compound, space group, system, functional, remark, result
O in place of P at the interface of Au(001) on InP(001), -, 1.43×10¹⁴ per cm², hybrid DFT (HSE06), an idealized interface; the same calculation in r2SCAN failed its lab check on Si and Ge, "substitutional impurity energy on the phosphorus site in the bulk region of InP, referenced to the principal interface site 0.69 eV; relative energy E_rel at the phosphorus site in the 4th atomic plane of InP (main interface site as reference) 0.47 eV; ΔE (substituting for P in InP atomic layer 2, relative to the main interface site) 0.00 eV"
KInSnCl6, P312, -, r²SCAN+rVV10, -, potassium electric field gradient (Vzz) -0.06 ×10²¹ V/m²; electric field gradient asymmetry η at the potassium nucleus 0.00; absolute value of the nuclear quadrupole coupling constant of potassium 0.088 MHz; maximum potassium nuclear quadrupole resonance (NQR) frequency 0.044 MHz; indium electric field gradient (Vzz) 0.073 ×10²¹ V/m²; electric field gradient asymmetry η at the indium nucleus 0.00
Pd5Zn3, Cmmm, -, DFT (r2SCAN), -, computed band gap Eg 0.00 eV
Mn13CoIr2, P4/mmm, -, DFT (PBEsol), doubtful, computed band gap Eg 0.00 eV
Mg2SnSiP4, I-4, electron carriers, HSE06 + spin-orbit coupling, -, (S²σ/τ)_max at T = 300 K 8.0 ×10¹⁰ W/(m K² s); (S²σ/τ)_max at T = 600 K 30 ×10¹⁰ W/(m K² s); (S²σ/τ)_max at T = 900 K 57 ×10¹⁰ W/(m K² s)
HfTa2TiO8, Cm, "neutral O vacancy (site 7 of 8), 36-site supercell", PBEsol+DMFT, -, largest local d moment surviving at long times in the paramagnet 0.438 Bohr magnetons; largest instantaneous d-shell magnetic moment 1.324 Bohr magnetons
(110)-oriented KAlTe2 surface, I4/mcm, "top layer half a plane of K, then Te, from the bulk band edges", r²SCAN+rVV10, -, VBM depth below vacuum 3.42 eV
BL RhTe2, -, -, r²SCAN+rVV10, this method failed a lab check: work of separation, work of adhesion 0.82 J m⁻²
La2PtAl6, P-3m1, -, DFT (r2SCAN), -, plasma frequency 3.62 eV; square root of the mean-square Fermi velocity 4.37 ×10⁵ m/s; ρ0 × λ 17.6 ×10⁻¹⁶ Ω m²; smallest intraband plasma frequency 3.14 eV; maximum plasma frequency 3.84 eV; resistivity × MFP along the best axis 16.5 ×10⁻¹⁶ Ω m²
La2MgZn3In4, P-4m2, -, DFT (r2SCAN), -, volume-specific absorption cross-section σ_abs/V of a small sphere in H₂O (400–700 nm) 13 μm²/μm³; volume-specific absorption cross-section σ_abs/V of a small sphere in H₂O (700–1350 nm) 4.6 μm²/μm³
NaAl2GeAs, P3m1, temperature: 300, "Boltzmann equation in PET-MAD, on a structure that the potential relaxed and DFT didn't", -, "average κL at 300 K (MLIP, BTE) 5.22 W/mK; largest eigenvalue of the κl tensor at 300 K (MLIP + BTE) 7.00 W/mK; LTC in the most thermally resistive direction at 300 K from the phonon Boltzmann equation with MLIP force constants 1.67 W/mK; anisotropy factor κ_lat(max)/κ_lat(min) at T = 300 K from the BTE with MLIP force constants 4.20; κL,avg (300 K, isotopically pure, BTE, MLIP) 5.31 W/mK; mean ratio of phonon linewidth to phonon frequency at 300 K from the Boltzmann equation with MLIP force constants 1.77 %"
Zr2Zn3In3, Pmmm, -, DFT (r2SCAN), -, mean net atomic charge of Zr from Bader analysis 1.22 e; mean net atomic charge of Zn from Bader analysis -0.40 e; mean net atomic charge of In from Bader analysis -0.42 e
diyttrium trisulfate, R-3c, -, hybrid DFT (HSE06), -, computed Eg^dir 7.79 eV; computed band gap in the presence of spin-orbit coupling 7.79 eV
(100)-oriented copper tetraborate surface, Cmcm, "top layer O, then B", DFT (r2SCAN), -, computed electronic band gap of the surface 1.26 eV
NaLa2RbTe4, P2/m, -, hybrid DFT (HSE06), -, frequency of the lowest Γ-point optical mode (negative values denote imaginary frequencies) 41.88 cm-1
Li2TlI3, P-4m2, P = 4 GPa, vdW-DF3-opt1, -, V/N 28.4 A^3/atom